{"formula": "ordered In0.75Ga0.25Se0.75S0.25", "sg": "Cm", "case": "+2% biaxial strain in the (100) plane", "xc": "DFT-LDA", "computed band gap Eg [eV]": 0.15}
{"formula": "C49 ZrSi2", "case": "at 3 GPa", "xc": "HSE", "minimum optical phonon frequency ω_min at the Γ point (imaginary modes negative) [1/cm]": 164.6}
{"formula": "C20H40Cl2CoN8O6", "sg": "P-1", "xc": "r2SCAN+rVV10", "principal EFG component Vzz at the Co site [×10²¹ V/m²]": 13.6, "EFG asymmetry parameter η at the Co site": 0.46, "abs(CQ) for Co [MHz]": 138, "highest-frequency Co NQR line [MHz]": 28.9, "principal EFG component Vzz at the Cl site [×10²¹ V/m²]": 1.30, "EFG asymmetry parameter η at the Cl site": 0.64}
{"formula": "Mg3Ca", "sg": "Fm-3m", "xc": "r²SCAN", "interband part of Im ε(ω) at a photon energy of 0.5 eV": 26, "interband part of Im ε(ω) at a photon energy of 0.75 eV": 55, "interband part of Im ε(ω) at a photon energy of 1 eV": 45, "interband part of Im ε(ω) at a photon energy of 1.25 eV": 34, "interband part of Im ε(ω) at a photon energy of 1.5 eV": 24, "interband part of Im ε(ω) at a photon energy of 2 eV": 16}
{"formula": "Co5NiMgO12", "sg": "P1", "xc": "r2SCAN+U+rVV10", "bulk modulus B [GPa]": 99}
{"formula": "monoclinic NiP2", "case": "at 600 K", "xc": "r²SCAN", "median mean free path Λ of thermal energy carriers [nm]": 47, "median speed of heat-carrying phonons [km/s]": 4.0, "median τph (heat carriers) [ps]": 11}
{"formula": "PbPdY", "sg": "P-62m", "xc": "r²SCAN", "cell volume per atom [Å^3/atom]": 22.6}
{"formula": "OsCa2K2O6", "sg": "C2/m", "xc": "r²SCAN", "average electron effective mass [mₑ]": 30.00}
{"formula": "H2ICl2", "sg": "C2/c", "xc": "r2SCAN+rVV10", "L* value": 30, "a* value": 8, "colour coordinate b*": -12, "CIELAB chroma C*": 15}
{"formula": "WO3", "sg": "P-42_1m", "case": "point defect Cu_{i}, in the growth that favours it most", "xc": "r2SCAN with HSE06 band edges", "remark": "The perfect crystal gains by a distortion that a defect or a carrier set off in another calculation, so it is probably unstable at 0 K, and these numbers are for the undistorted form", "formation energy ΔEf with the Fermi level at the center of the bandgap [eV]": -1.05}
{"formula": "Al2AgSrSi", "sg": "Imm2", "xc": "r²SCAN", "interband part of Im ε(ω) at a photon energy of 0.5 eV": 11, "interband part of Im ε(ω) at a photon energy of 0.75 eV": 20, "interband part of Im ε(ω) at a photon energy of 1 eV": 13, "interband part of Im ε(ω) at a photon energy of 1.25 eV": 16, "interband part of Im ε(ω) at a photon energy of 1.5 eV": 14, "interband part of Im ε(ω) at a photon energy of 2 eV": 18}
{"formula": "Mg2BaSb2", "sg": "I4/mmm", "case": "at 600 K", "xc": "r2SCAN+rVV10", "lattice thermal conductivity (κl) along [100] [W/(m K)]": 1.3, "phonon thermal conductivity along b [W/(m K)]": 1.3, "phonon thermal conductivity parallel to c [W/(m K)]": 0.64}